With PBEsol, quasi-harmonic to first order, at constant pressure, with the electrons' part, if any, we obtain for Mn6Ga2C (manganese gallium carbide) (P4/mmm) (remark: relaxed again to a c axis 7% shorter than its try's) a heat capacity at constant pressure at 300 K by PBEsol of 204.3 J/(mol K).
With PBEsol, quasi-harmonic to first order, at constant pressure, with the electrons' part, if any, we obtain for chromium gallium carbide MAX phase (Cr2GaC) a heat capacity at constant pressure at 300 K by PBEsol of 82.0 J/(mol K).
Calculations on alpha-GeTe (R3m) with PBEsol, quasi-harmonic to first order, at constant pressure, with the electrons' part, if any yield a heat capacity at constant pressure at 300 K by PBEsol of 49.4 J/(mol K). In experiments on it, the heat capacity is 52.51 J/(mol K) (298 K).
Calculations on Mg6ZnBe5Si6O24 (P1) with PBEsol, quasi-harmonic to first order, at constant pressure, with the electrons' part, if any yield a heat capacity at constant pressure at 300 K by PBEsol of 668 J/(mol K).
Calculations on A15-type V3Ge with PBEsol, quasi-harmonic to first order, at constant pressure, with the electrons' part, if any yield a heat capacity at constant pressure at 300 K by PBEsol of 96.4 J/(mol K).
Calculations on CrZn5 intermetallic (Cmmm) with PBEsol, quasi-harmonic to first order, at constant pressure, with the electrons' part, if any yield a heat capacity at constant pressure at 300 K by PBEsol of 150.0 J/(mol K).
Calculations on MoCoSi (molybdenum cobalt silicide) (Pnma) with PBEsol, quasi-harmonic to first order, at constant pressure, with the electrons' part, if any yield a heat capacity at constant pressure at 300 K by PBEsol of 66.9 J/(mol K).